1. K2TlRhCl6 (R-3): r2SCAN+rVV10 energy separation between the two highest valence bands 0.10 eV
2. Li3Y2NpSe6 (C2/m, No. 12): r2SCAN meta-GGA E_hull 7 meV/atom, cohesive energy per atom 4.60 eV/atom, mass per unit volume 5.31 g/cc, formation energy E_f calculated with spin–orbit coupling (SOC) -1.871 eV/atom
3. MoCrNiRu (Pmmm, No. 47): r2SCAN meta-GGA real relative permittivity (n² − k²) at 633 nm -5.6, dielectric loss factor ε″ at 633 nm wavelength 43
4. calcium titanosilicate (C2/c, No. 15): B3LYP, Reuss's bound, as under hydrostatic pressure bulk modulus B 124 GPa [observed: bulk modulus = 131.4 GPa (titanite A2/a, isothermal, high-pressure A2/a phase, fit to data above 3.6 GPa, K' fixed at 4, high-pressure X-ray diffraction)]
5. La2Co4Ge3Sb (P4mm, No. 99): r2SCAN meta-GGA density of states at the Fermi level with spin-orbit coupling 0.52 per eV per atom
6. Rb2SnCl6(111)/Cs2PtCl6(111): r2SCAN+rVV10 interfacial work of separation 0.341 J/m^2, shortest nearest-neighbour distance across the interface 3.51 Å, interface dipole Δ 0.195 eV
7. P3121 IrGe4(0001) on P-3m1 HfS2(0001): r2SCAN+rVV10 shortest nearest-neighbour distance across the interface 2.39 Å, interface dipole Δ -0.49 eV
8. MgAu2 (Cmcm, No. 63): r2SCAN meta-GGA mean Bader basin volume V_Bader of Mg 5.7 Å3, mean Bader basin volume V_Bader of Au 23.2 Å3
9. YCoSi3 (I4mm, No. 107): r2SCAN meta-GGA shear modulus G 77.7 GPa, Young's modulus of elasticity 195 GPa, Poisson ratio 0.25, mass per unit volume 4.98 g/cc, bulk modulus under hydrostatic loading 131 GPa, universal anisotropy 0.02
10. ScWC2 (R-3m, No. 166): r2SCAN meta-GGA zz component of the C electric-field-gradient tensor in its principal axis system -0.55 ×10²¹ V/m², asymmetry parameter of the electric field gradient at C 0.00
11. HfRhCo4 (F-43m, No. 216), at the lattice parameters of NbRhCo4: PBEsol+DMFT max. long-lived d moment (PM state) 0.633 Bohr magnetons, highest instantaneous on-site magnetic moment of the d electrons 1.548 Bohr magnetons, quasiparticle mass enhancement factor m*/m_b 1.894
12. CdZnO2 (Pna21, No. 33), zinc antisite on the cadmium site, growth conditions giving the lowest defect formation energy: r2SCAN with HSE06 band edges formation energy at the VBM for charge state 0 -0.07 eV
13. K3VO2(SO4)2 (P21), electrons: r2SCAN+SOC (remark: The electrons are so heavy that they may hop rather than move in bands, which the calculation assumes) peak relaxation-time-normalized power factor at 300 K 0.30 ×10¹⁰ W/(m K² s), peak relaxation-time-normalized power factor at 600 K 0.39 ×10¹⁰ W/(m K² s), peak relaxation-time-normalized power factor at 900 K 0.39 ×10¹⁰ W/(m K² s)
14. RhPd2Cu5 (I4/mmm, No. 139): r2SCAN meta-GGA bulk modulus B 178 GPa
15. BaSrAuN (Cmcm, No. 63): r2SCANh heat of formation -0.72 eV/atom
16. LaScSb (I4/mmm): r2SCAN meta-GGA J_s 0.24 T, abs((N_↑ − N_↓)/(N_↑ + N_↓)) at E_F 28 %, energy of the lowest non-ferromagnetic order relative to the ferromagnetic state 7 meV per magnetic atom
17. Ca2Ir2Ga3Sn (Cm, No. 8): r2SCAN meta-GGA heat of formation -0.65 eV/atom
18. germanium disulphide (I-42d, No. 122), magnesium substitutional on germanium, substitution level 1/10: HSE06 hybrid DFT calculated largest E_g near the Fermi energy 3.002 eV, calculated energy of the lowest unoccupied state relative to the highest occupied state 0.032 eV, net μ_spin per cell 2 Bohr magnetons, largest local magnetic moment (spin contribution) 0.263 Bohr magnetons [observed: undoped GeS2 (amorphous): optical gap = 3.07 eV (298 K, Tauc gap)]
19. Cu2MgSiTe4 (I-42m, No. 121): phonons at Γ and the response to a field (r2SCAN) DC dielectric constant specified in the AMSET settings 10.8, effective PO phonon energy ħω_PO 32 meV
20. CaMoRuP2 (I-4m2, No. 119), 99Ru Mössbauer spectroscopy: r2SCAN meta-GGA δ_IS (Ru, rel. to Ru metal) -0.46 mm/s, ruthenium nuclear quadrupole coupling e²Qq 0.67 mm/s, zz component of the Ru electric-field-gradient tensor in its principal axis system 8.70 ×10²¹ V/m², asymmetry parameter of the electric field gradient at Ru 0.00
21. MnSO4 (Cmcm): r2SCAN+U mass per unit volume 3.44 g/cc, formation energy ΔE_cp relative to the most competing phases -130 meV/atom [observed: density = 3.47 g/cm³ (α, X-ray density, from lattice constants)]
22. MoxW1−xSe2 (x = 0.25)/WS2 van der Waals heterostructure: HSE06 with r2SCAN's spin-orbit shift calculated bandgap of WS2 2.04 eV, calculated bandgap of Mo0.25W0.75Se2 1.74 eV
23. Ti7Ta4N12 (C2/m, No. 12): r2SCAN meta-GGA heat of formation -1.67 eV/atom
24. In5P2As2Sb (Imm2): PET-OMAD-S (machine-learned potential) (remark: without LO-TO splitting) top zone-centre optical mode 300 cm⁻¹
25. Cr2Ga (I4/mmm, No. 139): r2SCAN meta-GGA stiffness matrix element C11 199 GPa, stiffness matrix element C12 73.8 GPa, stiffness matrix element C13 45.9 GPa, stiffness matrix element C33 165 GPa, stiffness matrix element C44 123 GPa, stiffness matrix element C66 123 GPa
26. ScTa4Fe5 (P4/mmm, No. 123): r2SCAN meta-GGA net magnetic moment μ 0.00 μ_B/atom
27. As2Te5 (C2/m, No. 12): r2SCAN+SOC (remark: The undoped crystal's own electrons and holes change the coefficient by 10 μV/K or more up to 10²⁰ per cm³ at 300 K, up to 10²⁰ at 600 K and up to 10²¹ at 900 K, and the second set's often at heavier doping and lower temperature too. Those values, of which some even have their sign reversed, hang on the overlap, and on giving electrons and holes the same relaxation time. r2SCAN can close a real gap. HSE06 gives these bands no gap) undoped Seebeck coefficient at 300 K in the density-of-states scattering model 9 μV K⁻¹, undoped Seebeck coefficient at 600 K in the density-of-states scattering model -11 μV K⁻¹, undoped Seebeck coefficient at 900 K in the density-of-states scattering model -28 μV K⁻¹
28. KGaSn2F8 (P-1, No. 2): r2SCAN meta-GGA heat of formation -2.70 eV/atom
29. CsRb2Cu3As2 (R-3m, No. 166): r2SCAN+rVV10 shifted to the HSE06 gap calculated optical absorption onset relative to E_g 0.05 eV, photon energy hν at the 10 per micron onset of direct absorption 2.44 eV, direct-transition absorption coefficient α(589 nm) 1.7 per μm, theoretical maximum power conversion efficiency of a 0.5 μm thick solar cell from direct absorption 21.1 %
30. ScSnSe3 (Cmc21, No. 36), electrons in the conduction band: r2SCAN+SOC (remark: The undoped crystal's own electrons and holes change the coefficient by 10 μV/K or more up to 10²⁰ per cm³ at 300 K, up to 10²¹ at 600 K and up to 10²¹ at 900 K, and the second set's often at heavier doping and lower temperature too. Those values, of which some even have their sign reversed, hang on the overlap, and on giving electrons and holes the same relaxation time. r2SCAN can close a real gap. HSE06 gives these bands no gap) 600 K Seebeck coefficient when doped to 1e+18 carriers per cubic centimeter 2 μV K⁻¹, 600 K Seebeck coefficient when doped to 1e+19 carriers per cubic centimeter 2 μV K⁻¹, 600 K Seebeck coefficient when doped to 1e+20 carriers per cubic centimeter 2 μV K⁻¹, 600 K Seebeck coefficient when doped to 1e+21 carriers per cubic centimeter 2 μV K⁻¹
31. yttrium dialuminide (Fd-3m, No. 227): r2SCAN meta-GGA stiffness matrix element C11 189 GPa, stiffness matrix element C12 33.7 GPa, stiffness matrix element C44 62.9 GPa [observed: C11 = 171 GPa]
32. NaMo3S3 (P63/m, No. 176): r2SCAN meta-GGA Mo 4d partial density of states at the Fermi level per eV per Mo atom 0.016, S 3p partial density of states at the Fermi level per eV per S atom 0.002